{"compound": "K2Na2NpO4", "space_group": "C2/m, monoclinic", "method": "DFT-r2SCAN", "Np-site μ_spin magnitude (incl. SOC) [μB]": 2.42}
{"compound": "BaAuN", "space_group": "C2/m, monoclinic", "method": "r²SCAN+rVV10", "N-site μ_spin magnitude (incl. SOC) [μB]": 0.22}